Simulation summary

Within MACE-MPA-0 (machine-learned potential), Sc₃YAl₂O₉ (P3m1) is found to have a conventional cell volume of 164.4 Å³ and a number of atoms in the cell of 15. Ag₂CuMg₄ (R3̄m) was studied in SevenNet-0 (machine-learned potential), where its conventional cell volume (hexagonal axes, Z = 3) equals 408.4 Å³. Within PBE+D3(BJ), ReSSe (R3m) is found to have a conventional cell volume (hexagonal axes, 9 atoms) of 161.1 Å³ and a volume per atom of 17.90 Å³. Within DFT-r2SCAN, RuSi₄P₄ (P1) is found to have a conventional cell volume of 157.8 Å³ and a number of atoms in the cell of 9. Within PET-OMAD-S+D3(BJ) (machine-learned potential), Na5AuCl4 (C2/m) is found to have a conventional cell volume of 431.7 Å³ and a number of formula units Z of 2. AlWMoTi₃ (I4/mmm) was studied in EAM (force field) (remark: doubtful: it relaxed to a cell whose proportions differ from the given one's by over 8%), where its conventional cell volume (24 atoms) equals 406.5 Å³. LiPd₂Mn (Fm3̄m) was studied in SevenNet-0 (machine-learned potential), where its conventional cell volume (Z = 4) equals 230.7 Å³. B₂NP (R3m) was studied in DFT-PBEsol, where its conventional cell volume (hexagonal axes) equals 104.5 Å³ and its number of formula units Z equals 3. Within DFT-r2SCAN, YTeBr (P4/nmm) is found to have a conventional cell volume (Z = 2) of 167.0 Å³. Within r2SCAN+U, RuNi₃Na₂O₈ (P1̄) is found to have a conventional cell volume of 162.4 Å³ and a number of formula units Z of 1. Within DFT-PBEsol, cobalt mononitride (F4̄3m) is found to have a conventional cell volume of 73.97 Å³ and a number of formula units Z of 4. Cu₄Ge₂SeSTe₄ (Cm) was studied in DFT-HSE06, where its conventional cell volume (24 atoms) equals 590.8 Å³. Within DFT-r2SCAN, Am₂PoO₂ (I4/mmm) is found to have a conventional cell volume of 214.3 Å³ and a number of formula units Z of 2. copper was studied in PBE+D3(BJ), where its conventional cell volume equals 45.07 Å³ and its number of atoms in the cell equals 4. Within DFT-r2SCAN, strontium zincate (Pna2₁) is found to have a conventional cell volume of 251.0 Å³ and a number of formula units Z of 4. Within DFT-r2SCAN, Zr3S4 (Cmmm) is found to have a conventional cell volume of 275.7 Å³, a number of atoms in the cell of 14 and a volume per atom of 19.69 Å³. Ti5Ni3 (R-3m) was studied in r2SCAN+rVV10, where its conventional cell volume (hexagonal axes) equals 1030 Å³, its number of atoms in the cell equals 72 and its volume per atom equals 14.30 Å³. Cr₂TiMoN₄ (P2/m) was studied in MACE-MPA-0 (machine-learned potential), where its conventional cell volume equals 72.50 Å³, its number of formula units Z equals 1 and its volume per atom equals 9.063 Å³. BiSnTi₄N₂ (P6̄m2) was studied in DFT-r2SCAN, where its conventional cell volume equals 119.8 Å³ and its number of atoms in the cell equals 8. Fe₁₅Mn₂Sm₂ (R3̄m) was studied in DFT-PBE, where its conventional cell volume (hexagonal axes, 57 atoms) equals 747.8 Å³. Within r2SCAN+D3(BJ), RhClIBr (C2) is found to have a conventional cell volume (16 atoms) of 440.5 Å³. CaPd4As2 (P42/mnm) was studied in DFT-r2SCAN, where its conventional cell volume (14 atoms) equals 242.5 Å³ and its volume per atom equals 17.32 Å³. Within DFT-r2SCAN, caesium hafnium chloride (P3̄m1) is found to have a conventional cell volume of 281.2 Å³ and a number of formula units Z of 1. dipotassium dimolybdate (P1̄) was studied in DFT (LDA), where its conventional cell volume (Z = 2) equals 321.2 Å³ and its volume per atom equals 14.60 Å³. Sn₂CaBaO₆ (P4/mmm) was studied in MACE-MPA-0 (machine-learned potential), where its conventional cell volume equals 140.4 Å³ and its number of formula units Z equals 1. Within DFT-r2SCAN, CaCu2Al2 (I4/mmm) is found to have a conventional cell volume of 356.1 Å³ and a number of formula units Z of 4. Within r2SCAN+rVV10, CaTlI₃ (Cmcm) is found to have a conventional cell volume (20 atoms) of 778.6 Å³. Ca2Rh6Pt3B6 (P6/mmm) was studied in DFT-r2SCAN, where its conventional cell volume (17 atoms) equals 236.1 Å³. Within PET-OMat-S (machine-learned potential), strontium disulfide (C2/c) is found to have a conventional cell volume of 314.3 Å³, a number of atoms in the cell of 12 and a volume per atom of 26.19 Å³. CeAg₂As₂ (P3̄m1) was studied in DFT-PBE, where its conventional cell volume equals 111.9 Å³, its number of atoms in the cell equals 5 and its volume per atom equals 22.39 Å³. Within AM05, CsCl-type AgMg is found to have a conventional cell volume (Z = 1) of 35.58 Å³. HgZn₂MgTe₄ (Pm) was studied in DFT-r2SCAN, where its conventional cell volume equals 252.0 Å³ and its number of formula units Z equals 1.